First-principles data

| Formula | Space group | Theory | Remark | Net magnetic moment [μB/formula unit] |
|---|---|---|---|---|
| VSnS3Se | P3m1 | PBE+D3(BJ) | another spin order may be lower | 1.06 |
| V12O29 | C2/m | r²SCAN | - | 2.00 |
| Fe3Te | P4/nmm | r2SCAN+rVV10 | the magnetic order is undecided | 8.39 |
| Ti2Ag | P2/m, No. 10 | r²SCAN | doubtful; another spin order may be lower | 2.31 |
| Cs3K2Ti8O18 | Pm, No. 6 | r²SCAN | - | 0.05 |
| Co4AgCu | Amm2 | WC | another spin order may be lower | 6.81 |
| GdHfB4 | P6/mmm, No. 191 | r²SCAN | - | 0.00 |
| Pb4SeS3 | R-3m, No. 166 | r²SCAN | - | 0.00 |
| Th2ZrRh3Sn3 | Amm2, No. 38 | GGA-PBEsol | - | 0.00 |
| K4Nb3O10 | I4/mmm, No. 139 | r²SCAN | the magnetic order is undecided | 1.00 |
| MgCoGeO4 | Imma, No. 74 | r2SCAN+U | - | 0.00 |
| MgGe2Sb2Se2 | R-3m, No. 166 | r2SCAN+rVV10 | - | 0.00 |
| Co4Ni3Cu5 | Pmm2, No. 25 | r²SCAN | another spin order may be lower | 9.16 |
| Zn2BeTe3 | Cmc21, No. 36 | r2SCAN+rVV10 | - | 0.00 |
| tetrataenite (NiFe) | - | r²SCAN | - | 3.46 |
| Li4BaZn | P-3m1, No. 164 | r²SCAN | - | 0.25 |
| MnFe2Pt | R-3m | optB88-vdW | not the ground state | 9.02 |
| NaSnP | P63mc, No. 186 | GGA-PBE | - | 0.00 |
| Li3Pd2Pt | P-62m, No. 189 | r²SCAN | - | 0.00 |
| BaCu3Ni4(P2O7)4 | P2, No. 3 | r2SCAN+U | - | 1.00 |
| BaAg2SiSe4 | I222, No. 23 | r2SCAN+rVV10 | - | 0.00 |
| Ge2O3 | R-3c, No. 167 | r2SCAN+U | - | 0.00 |
| dolomite-type SrMg(CO3)2 | - | r²SCAN | - | 0.00 |
| ZrWMoO7 | P21, No. 4 | r2SCAN+rVV10 | - | 0.00 |